Calculated properties

| formula | symmetry | method | result |
|---|---|---|---|
| rhombohedral Y₅Hf₃N₈ | R3̄m, No. 166 | r²SCAN | unscreened plasma energy of the conduction electrons 5.76 eV; first (lowest) plasmon energy 2.20 eV; transparency window width above the plasmon energy 0.67 eV; −ε′/ε″ (633 nm) 3.0; fraction of incident sunlight absorbed by an opaque specimen 36 %; light transmittance τ_v of a 10 nm layer 94 % |
| CaPd5Bi2 | Immm | r²SCAN | unscreened plasma energy of the conduction electrons 3.81 eV; lowest of the three principal unscreened plasma energies 3.08 eV; first (lowest) plasmon energy 8.54 eV; −ε′/ε″ (633 nm) 0.27; fraction of incident sunlight absorbed by an opaque specimen 41 %; light transmittance τ_v of a 10 nm layer 29 % |
| cubic Y₄AgGa₁₂ | Im3̄m, No. 229 | r²SCAN | unscreened plasma energy of the conduction electrons 4.21 eV; first (lowest) plasmon energy 14.01 eV; −ε′/ε″ (633 nm) 0.42; fraction of incident sunlight absorbed by an opaque specimen 30 %; light transmittance τ_v of a 10 nm layer 14 %; average interband dielectric loss factor ε″ over the 800–2500 nm band 61 |
| Ba2RhZrO6 | Fm-3m | r²SCAN | unscreened plasma energy of the conduction electrons 1.78 eV; first (lowest) plasmon energy 0.83 eV; transparency window width above the plasmon energy 1.03 eV; fraction of incident sunlight absorbed by an opaque specimen 81 %; light transmittance τ_v of a 10 nm layer 82 %; average interband dielectric loss factor ε″ over the 800–2500 nm band 0.17 |
| tetragonal BaMg₂ZnSi | I4mm, No. 107 | r²SCAN | unscreened plasma energy of the conduction electrons 3.74 eV; lowest of the three principal unscreened plasma energies 3.40 eV; first (lowest) plasmon energy 11.21 eV; −ε′/ε″ (633 nm) 0.07; fraction of incident sunlight absorbed by an opaque specimen 48 %; light transmittance τ_v of a 10 nm layer 27 % |
| cubic CrNiRuGa | F4̄3m, No. 216 | r²SCAN | unscreened plasma energy of the conduction electrons 2.54 eV; first (lowest) plasmon energy 15.96 eV; fraction of incident sunlight absorbed by an opaque specimen 44 %; light transmittance τ_v of a 10 nm layer 15 %; average interband dielectric loss factor ε″ over the 800–2500 nm band 32 |
| tetragonal Ba₂PtGaAl₂ | P4mm, No. 99 | r²SCAN | unscreened plasma energy of the conduction electrons 3.56 eV; lowest of the three principal unscreened plasma energies 1.46 eV; first (lowest) plasmon energy 10.88 eV; −ε′/ε″ (633 nm) 0.24; fraction of incident sunlight absorbed by an opaque specimen 43 %; light transmittance τ_v of a 10 nm layer 27 % |
| orthorhombic TiNiRhCu | Pmmm, No. 47 | r²SCAN | unscreened plasma energy of the conduction electrons 2.70 eV; lowest of the three principal unscreened plasma energies 2.42 eV; fraction of incident sunlight absorbed by an opaque specimen 37 %; light transmittance τ_v of a 10 nm layer 7 %; spectral width of the hyperbolic regime 0.00 eV; average interband dielectric loss factor ε″ over the 800–2500 nm band 27 |
| tetragonal Cu₂Au | I4/mmm, No. 139 | r²SCAN | unscreened plasma energy of the conduction electrons 8.43 eV; lowest of the three principal unscreened plasma energies 8.25 eV; −ε′/ε″ (633 nm) 1.5; fraction of incident sunlight absorbed by an opaque specimen 20 %; light transmittance τ_v of a 10 nm layer 41 %; spectral width of the hyperbolic regime 0.00 eV |
| Cu2Zn8Al | C2/m | r²SCAN | unscreened plasma energy of the conduction electrons 8.61 eV; lowest of the three principal unscreened plasma energies 6.67 eV; first (lowest) plasmon energy 12.49 eV; −ε′/ε″ (633 nm) 1.9; fraction of incident sunlight absorbed by an opaque specimen 15 %; light transmittance τ_v of a 10 nm layer 19 % |
| tetragonal Co₂RhPd | P4/mmm, No. 123 | r²SCAN | unscreened plasma energy of the conduction electrons 6.55 eV; lowest of the three principal unscreened plasma energies 6.04 eV; −ε′/ε″ (633 nm) 0.48; fraction of incident sunlight absorbed by an opaque specimen 29 %; light transmittance τ_v of a 10 nm layer 16 %; spectral width of the hyperbolic regime 0.00 eV |
| NbWMo2 | P4/mmm | r²SCAN | unscreened plasma energy of the conduction electrons 7.68 eV; first (lowest) plasmon energy 10.95 eV; −ε′/ε″ (633 nm) 0.12; fraction of incident sunlight absorbed by an opaque specimen 35 %; light transmittance τ_v of a 10 nm layer 18 %; spectral width of the hyperbolic regime 0.00 eV |
| trigonal Mg₂Rh₃Ge | P3̄m1, No. 164 | r²SCAN | unscreened plasma energy of the conduction electrons 4.64 eV; lowest of the three principal unscreened plasma energies 3.93 eV; first (lowest) plasmon energy 18.74 eV; fraction of incident sunlight absorbed by an opaque specimen 44 %; light transmittance τ_v of a 10 nm layer 27 %; spectral width of the hyperbolic regime 0.00 eV |
| Sr2CuAg3Sn4 | P-4m2 | r²SCAN | unscreened plasma energy of the conduction electrons 5.37 eV; lowest of the three principal unscreened plasma energies 4.60 eV; first (lowest) plasmon energy 11.70 eV; −ε′/ε″ (633 nm) 0.66; fraction of incident sunlight absorbed by an opaque specimen 37 %; light transmittance τ_v of a 10 nm layer 50 % |
| Sc3Ni2Al | P4/mmm | r²SCAN | unscreened plasma energy of the conduction electrons 4.98 eV; lowest of the three principal unscreened plasma energies 4.42 eV; first (lowest) plasmon energy 13.74 eV; fraction of incident sunlight absorbed by an opaque specimen 45 %; light transmittance τ_v of a 10 nm layer 35 %; spectral width of the hyperbolic regime 0.00 eV |
| hexagonal LaGaBi₂ | P6/mmm, No. 191 | r²SCAN+rVV10 | unscreened plasma energy of the conduction electrons 3.44 eV; lowest of the three principal unscreened plasma energies 2.66 eV; first (lowest) plasmon energy 13.92 eV; −ε′/ε″ (633 nm) 0.12; fraction of incident sunlight absorbed by an opaque specimen 40 %; light transmittance τ_v of a 10 nm layer 29 % |